Computed values

Within HSE06 + SOC, electrons in NaAsF6 (sodium hexafluoroarsenate) (Fm-3m, #225) is found to have a Seebeck coefficient at 600 K and a carrier concentration of 1e+18 cm⁻³ of -555 uV/K, a Seebeck coefficient at 600 K and a carrier concentration of 1e+19 cm⁻³ of -358 uV/K, a Seebeck coefficient at 600 K and a carrier concentration of 1e+20 cm⁻³ of -172 uV/K and a Seebeck coefficient at 600 K and a carrier concentration of 1e+21 cm⁻³ of -50 uV/K.

Electrons in Ba2YInTe5 (Cmc21, #36) was studied in r2SCAN + SOC (remark: The undoped crystal's own electrons and holes change the coefficient by 10 μV/K or more up to 10¹⁸ per cm³ at 900 K, and the second set's often at heavier doping and lower temperature too. Those values hang on the gap, and on giving electrons and holes the same relaxation time. r2SCAN usually makes a gap too narrow. HSE06 gives these bands a gap of 1.14 eV), where its Seebeck coefficient at 600 K and a carrier concentration of 1e+18 cm⁻³ equals -470 uV/K, its Seebeck coefficient at 600 K and a carrier concentration of 1e+19 cm⁻³ equals -278 uV/K and its Seebeck coefficient at 600 K and a carrier concentration of 1e+20 cm⁻³ equals -115 uV/K.

Holes in NaCl-type thulium antimonide was studied in HSE06, where its Seebeck coefficient at 600 K and a carrier concentration of 1e+18 cm⁻³ equals -9 uV/K, its Seebeck coefficient at 600 K and a carrier concentration of 1e+19 cm⁻³ equals -9 uV/K, its Seebeck coefficient at 600 K and a carrier concentration of 1e+20 cm⁻³ equals -8 uV/K and its Seebeck coefficient at 600 K and a carrier concentration of 1e+21 cm⁻³ equals 8 uV/K.

Within r2SCAN + SOC, electrons in Sc2Te3 (scandium(III) telluride) (C2/m, #12) (remark: The undoped crystal's own electrons and holes change the coefficient by 10 μV/K or more up to 10²⁰ per cm³ at 300 K, up to 10²⁰ at 600 K and up to 10²⁰ at 900 K, and the second set's often at heavier doping and lower temperature too. Those values hang on the overlap, and on giving electrons and holes the same relaxation time. r2SCAN can close a real gap. HSE06 gives these bands a gap of 0.22 eV) is found to have a Seebeck coefficient at 600 K and a carrier concentration of 1e+18 cm⁻³ of -18 uV/K, a Seebeck coefficient at 600 K and a carrier concentration of 1e+19 cm⁻³ of -34 uV/K, a Seebeck coefficient at 600 K and a carrier concentration of 1e+20 cm⁻³ of -122 uV/K and a Seebeck coefficient at 600 K and a carrier concentration of 1e+21 cm⁻³ of -61 uV/K.

Electrons in Sr2In2O5 (C2/m, #12) was studied in HSE06 + SOC, where its Seebeck coefficient at 600 K and a carrier concentration of 1e+18 cm⁻³ equals -427 uV/K, its Seebeck coefficient at 600 K and a carrier concentration of 1e+19 cm⁻³ equals -235 uV/K and its Seebeck coefficient at 600 K and a carrier concentration of 1e+20 cm⁻³ equals -83 uV/K.

Within r2SCAN + SOC, holes in CaAlF5 (calcium pentafluoroaluminate) (P21/c, #14) (remark: The holes are so heavy that they may hop rather than move in bands, which the calculation assumes) is found to have a Seebeck coefficient at 600 K and a carrier concentration of 1e+18 cm⁻³ of 849 uV/K, a Seebeck coefficient at 600 K and a carrier concentration of 1e+19 cm⁻³ of 650 uV/K, a Seebeck coefficient at 600 K and a carrier concentration of 1e+20 cm⁻³ of 452 uV/K and a Seebeck coefficient at 600 K and a carrier concentration of 1e+21 cm⁻³ of 252 uV/K.

Holes in tetradymite-type Bi2Te2Se (R-3m, #166) was studied in r2SCAN + SOC (remark: The undoped crystal's own electrons and holes change the coefficient by 10 μV/K or more up to 10¹⁸ per cm³ at 300 K, up to 10¹⁹ at 600 K and up to 10²⁰ at 900 K, and the second set's often at heavier doping and lower temperature too. Those values, of which some even have their sign reversed, hang on the gap, and on giving electrons and holes the same relaxation time. r2SCAN usually makes a gap too narrow. HSE06 gives these bands a gap of 0.27 eV), where its Seebeck coefficient at 600 K and a carrier concentration of 1e+18 cm⁻³ equals 11 uV/K, its Seebeck coefficient at 600 K and a carrier concentration of 1e+19 cm⁻³ equals 212 uV/K, its Seebeck coefficient at 600 K and a carrier concentration of 1e+20 cm⁻³ equals 218 uV/K and its Seebeck coefficient at 600 K and a carrier concentration of 1e+21 cm⁻³ equals 79 uV/K.

Within r2SCAN + SOC, electrons in BaMgGe (P4/nmm) (remark: The undoped crystal's own electrons and holes change the coefficient by 10 μV/K or more up to 10²⁰ per cm³ at 300 K, up to 10²⁰ at 600 K and up to 10²⁰ at 900 K, and the second set's often at heavier doping and lower temperature too. Those values, of which some even have their sign reversed, hang on the overlap, and on giving electrons and holes the same relaxation time. r2SCAN can close a real gap. HSE06 gives these bands no gap) is found to have a Seebeck coefficient at 600 K and a carrier concentration of 1e+18 cm⁻³ of 24 uV/K, a Seebeck coefficient at 600 K and a carrier concentration of 1e+19 cm⁻³ of 23 uV/K, a Seebeck coefficient at 600 K and a carrier concentration of 1e+20 cm⁻³ of 16 uV/K and a Seebeck coefficient at 600 K and a carrier concentration of 1e+21 cm⁻³ of -39 uV/K.

Holes in PtP2O6 (Pmna) was studied in r2SCAN + SOC (remark: The holes are so heavy that they may hop rather than move in bands, which the calculation assumes), where its Seebeck coefficient at 600 K and a carrier concentration of 1e+18 cm⁻³ equals 810 uV/K, its Seebeck coefficient at 600 K and a carrier concentration of 1e+19 cm⁻³ equals 612 uV/K, its Seebeck coefficient at 600 K and a carrier concentration of 1e+20 cm⁻³ equals 413 uV/K and its Seebeck coefficient at 600 K and a carrier concentration of 1e+21 cm⁻³ equals 214 uV/K.

Within r2SCAN + SOC, holes in wadeite (K2ZrSi3O9) (remark: The holes are so heavy that they may hop rather than move in bands, which the calculation assumes) is found to have a Seebeck coefficient at 600 K and a carrier concentration of 1e+18 cm⁻³ of 838 uV/K, a Seebeck coefficient at 600 K and a carrier concentration of 1e+19 cm⁻³ of 640 uV/K, a Seebeck coefficient at 600 K and a carrier concentration of 1e+20 cm⁻³ of 442 uV/K and a Seebeck coefficient at 600 K and a carrier concentration of 1e+21 cm⁻³ of 245 uV/K.

Within r2SCAN + SOC, holes in Ti2SnO6 (P-31m, #162) is found to have a Seebeck coefficient at 600 K and a carrier concentration of 1e+18 cm⁻³ of 756 uV/K, a Seebeck coefficient at 600 K and a carrier concentration of 1e+19 cm⁻³ of 558 uV/K, a Seebeck coefficient at 600 K and a carrier concentration of 1e+20 cm⁻³ of 362 uV/K and a Seebeck coefficient at 600 K and a carrier concentration of 1e+21 cm⁻³ of 184 uV/K.

Electrons in HgSnS (Cmcm) was studied in r2SCAN + SOC (remark: The undoped crystal's own electrons and holes change the coefficient by 10 μV/K or more up to 10²⁰ per cm³ at 300 K, up to 10²¹ at 600 K and up to 10²¹ at 900 K, and the second set's often at heavier doping and lower temperature too. Those values hang on the overlap, and on giving electrons and holes the same relaxation time. r2SCAN can close a real gap. HSE06 gives these bands no gap), where its Seebeck coefficient at 600 K and a carrier concentration of 1e+18 cm⁻³ equals -16 uV/K, its Seebeck coefficient at 600 K and a carrier concentration of 1e+19 cm⁻³ equals -16 uV/K, its Seebeck coefficient at 600 K and a carrier concentration of 1e+20 cm⁻³ equals -24 uV/K and its Seebeck coefficient at 600 K and a carrier concentration of 1e+21 cm⁻³ equals -24 uV/K.

Within r2SCAN + SOC, holes in rock-salt ScP (Fm-3m) (remark: The undoped crystal's own electrons and holes change the coefficient by 10 μV/K or more up to 10²¹ per cm³ at 300 K, up to 10²¹ at 600 K and up to 10²¹ at 900 K, and the second set's often at heavier doping and lower temperature too. Those values, of which some even have their sign reversed, hang on the overlap, and on giving electrons and holes the same relaxation time. r2SCAN can close a real gap. HSE06 gives these bands no gap) is found to have a Seebeck coefficient at 600 K and a carrier concentration of 1e+18 cm⁻³ of -8 uV/K, a Seebeck coefficient at 600 K and a carrier concentration of 1e+19 cm⁻³ of -8 uV/K, a Seebeck coefficient at 600 K and a carrier concentration of 1e+20 cm⁻³ of -7 uV/K and a Seebeck coefficient at 600 K and a carrier concentration of 1e+21 cm⁻³ of 0 uV/K.

Within r2SCAN + SOC, holes in β-stannous fluoride (P212121, #19) is found to have a Seebeck coefficient at 600 K and a carrier concentration of 1e+18 cm⁻³ of 640 uV/K, a Seebeck coefficient at 600 K and a carrier concentration of 1e+19 cm⁻³ of 442 uV/K, a Seebeck coefficient at 600 K and a carrier concentration of 1e+20 cm⁻³ of 250 uV/K and a Seebeck coefficient at 600 K and a carrier concentration of 1e+21 cm⁻³ of 92 uV/K.

Within HSE06 + SOC, holes in SrIr2B2 (Fddd) is found to have a Seebeck coefficient at 600 K and a carrier concentration of 1e+18 cm⁻³ of 17 uV/K, a Seebeck coefficient at 600 K and a carrier concentration of 1e+19 cm⁻³ of 17 uV/K, a Seebeck coefficient at 600 K and a carrier concentration of 1e+20 cm⁻³ of 18 uV/K and a Seebeck coefficient at 600 K and a carrier concentration of 1e+21 cm⁻³ of 32 uV/K.

Electrons in TlCdCl3 (Pnma) was studied in r2SCAN + SOC, where its Seebeck coefficient at 600 K and a carrier concentration of 1e+18 cm⁻³ equals -603 uV/K, its Seebeck coefficient at 600 K and a carrier concentration of 1e+19 cm⁻³ equals -404 uV/K, its Seebeck coefficient at 600 K and a carrier concentration of 1e+20 cm⁻³ equals -207 uV/K and its Seebeck coefficient at 600 K and a carrier concentration of 1e+21 cm⁻³ equals -53 uV/K.

Electrons in InAl2N3 (Cc, #9) was studied in HSE06 + SOC, where its Seebeck coefficient at 600 K and a carrier concentration of 1e+18 cm⁻³ equals -411 uV/K, its Seebeck coefficient at 600 K and a carrier concentration of 1e+19 cm⁻³ equals -220 uV/K and its Seebeck coefficient at 600 K and a carrier concentration of 1e+20 cm⁻³ equals -74 uV/K.

Holes in In2SiTe (I-42d, #122) was studied in HSE06 + SOC, where its Seebeck coefficient at 600 K and a carrier concentration of 1e+18 cm⁻³ equals 536 uV/K, its Seebeck coefficient at 600 K and a carrier concentration of 1e+19 cm⁻³ equals 344 uV/K, its Seebeck coefficient at 600 K and a carrier concentration of 1e+20 cm⁻³ equals 178 uV/K and its Seebeck coefficient at 600 K and a carrier concentration of 1e+21 cm⁻³ equals 69 uV/K.

Holes in MgZn3W4O16 (P2, #3) was studied in r2SCAN + SOC, where its Seebeck coefficient at 600 K and a carrier concentration of 1e+18 cm⁻³ equals 797 uV/K, its Seebeck coefficient at 600 K and a carrier concentration of 1e+19 cm⁻³ equals 599 uV/K, its Seebeck coefficient at 600 K and a carrier concentration of 1e+20 cm⁻³ equals 400 uV/K and its Seebeck coefficient at 600 K and a carrier concentration of 1e+21 cm⁻³ equals 203 uV/K.

Electrons in InAlO3 (Pnma, #62) was studied in r2SCAN + SOC, where its Seebeck coefficient at 600 K and a carrier concentration of 1e+18 cm⁻³ equals -430 uV/K, its Seebeck coefficient at 600 K and a carrier concentration of 1e+19 cm⁻³ equals -238 uV/K and its Seebeck coefficient at 600 K and a carrier concentration of 1e+20 cm⁻³ equals -85 uV/K.

Holes in C4H14CaN2O7 (P-1, #2) was studied in r2SCAN + SOC, where its Seebeck coefficient at 600 K and a carrier concentration of 1e+18 cm⁻³ equals 743 uV/K, its Seebeck coefficient at 600 K and a carrier concentration of 1e+19 cm⁻³ equals 545 uV/K, its Seebeck coefficient at 600 K and a carrier concentration of 1e+20 cm⁻³ equals 346 uV/K and its Seebeck coefficient at 600 K and a carrier concentration of 1e+21 cm⁻³ equals 143 uV/K.

Within HSE06 + SOC, electrons in Ag2SiO3 (silver metasilicate) (P212121, #19) is found to have a Seebeck coefficient at 600 K and a carrier concentration of 1e+18 cm⁻³ of -490 uV/K, a Seebeck coefficient at 600 K and a carrier concentration of 1e+19 cm⁻³ of -294 uV/K and a Seebeck coefficient at 600 K and a carrier concentration of 1e+20 cm⁻³ of -121 uV/K.

Electrons in minrecordite (CaZn(CO3)2) was studied in HSE06 + SOC, where its Seebeck coefficient at 600 K and a carrier concentration of 1e+18 cm⁻³ equals -594 uV/K, its Seebeck coefficient at 600 K and a carrier concentration of 1e+19 cm⁻³ equals -396 uV/K, its Seebeck coefficient at 600 K and a carrier concentration of 1e+20 cm⁻³ equals -206 uV/K and its Seebeck coefficient at 600 K and a carrier concentration of 1e+21 cm⁻³ equals -64 uV/K.

Within r2SCAN + SOC, holes in CsSnSe3 (P-1) (remark: The undoped crystal's own electrons and holes change the coefficient by 10 μV/K or more up to 10¹⁸ per cm³ at 900 K, and the second set's often at heavier doping and lower temperature too. Those values hang on the gap, and on giving electrons and holes the same relaxation time. r2SCAN usually makes a gap too narrow. HSE06 gives these bands a gap of 1.89 eV) is found to have a Seebeck coefficient at 600 K and a carrier concentration of 1e+18 cm⁻³ of 707 uV/K, a Seebeck coefficient at 600 K and a carrier concentration of 1e+19 cm⁻³ of 509 uV/K, a Seebeck coefficient at 600 K and a carrier concentration of 1e+20 cm⁻³ of 315 uV/K and a Seebeck coefficient at 600 K and a carrier concentration of 1e+21 cm⁻³ of 142 uV/K.